{"formula": "EuTa2S6", "sg": "I4/mmm", "xc": "r²SCAN", "cell volume [Å³]": 479.5, "number of atoms in the cell": 18}
{"formula": "Mg2SeS", "sg": "P-4m2", "xc": "r²SCAN", "cell volume [Å³]": 97.72, "number of atoms in the cell": 4}
{"formula": "orthorhombic LaScO3", "sg": "Pnma", "xc": "MACE-MPA-0 (machine-learned potential)", "cell volume (Z = 4) [Å³]": 270.7, "volume per atom [Å³]": 13.53}
{"formula": "MgCNi3", "sg": "Pm-3m, cubic", "xc": "LDA", "cell volume (Z = 1) [Å³]": 52.27, "volume per atom [Å³]": 10.45}
{"formula": "Ag2SnF6", "sg": "P-31m, trigonal", "xc": "r2SCAN+rVV10", "cell volume [Å³]": 134.8, "number of atoms in the cell": 9}
{"formula": "1T-cobalt ditelluride", "xc": "vdW-DF-C09", "cell volume (Z = 1) [Å³]": 67.06, "volume per atom [Å³]": 22.35}
{"formula": "TaTiSe4", "sg": "P-6m2", "xc": "vdW-DF-cx", "cell volume [Å³]": 125.8, "number of atoms in the cell": 6}
{"formula": "Sr3Au2O4", "sg": "C2/m, monoclinic", "xc": "r²SCAN", "cell volume [Å³]": 645.8, "number of atoms in the cell": 36}
{"formula": "Ti2RuFe2IrZn2", "sg": "P-4m2, tetragonal", "xc": "GGA-PBEsol", "cell volume (Z = 1) [Å³]": 104.2}
{"formula": "KOsOBr4", "sg": "C2/m, monoclinic", "xc": "rev-vdW-DF2", "cell volume [Å³]": 352.3, "number of formula units Z": 2, "volume per atom [Å³]": 25.16}
{"formula": "Ba2AgO4", "sg": "I4/mmm", "xc": "r²SCAN", "cell volume [Å³]": 226.1, "number of atoms in the cell": 14}
{"formula": "PtIr3S6", "sg": "Pc", "xc": "r²SCAN", "cell volume (Z = 2) [Å³]": 322.8, "volume per atom [Å³]": 16.14}